La2TiPd4Sb3 in P-4m2 by r²SCAN → magnitude of C$_{Q}$(Ti) 3.47 MHz, frequency of the uppermost Ti NQR line 0.744 MHz
Ti$_{2}$NbPd in P4/mmm, no. 123 by r²SCAN → magnitude of C$_{Q}$(Nb) 65.2 MHz, frequency of the uppermost Nb NQR line 10.9 MHz, palladium electric field gradient (V$_{zz}$) -9.54 ×10²¹ V/m², η of the EFG at Pd 0.00, magnitude of C$_{Q}$(Pd) 152 MHz, frequency of the uppermost Pd NQR line 45.7 MHz
TaRu4Ga3 in I4/mmm by r²SCAN → magnitude of C$_{Q}$(Ru) 7.27 MHz, frequency of the uppermost Ru NQR line 2.12 MHz
Mg$_{2}$InTaN$_{4}$ in I-42m, no. 121 by r²SCAN → magnitude of C$_{Q}$(In) 92.4 MHz, frequency of the uppermost In NQR line 15.4 MHz, tantalum electric field gradient (V$_{zz}$) 2.57 ×10²¹ V/m², η of the EFG at Ta 0.00, magnitude of C$_{Q}$(Ta) 197 MHz, frequency of the uppermost Ta NQR line 42.3 MHz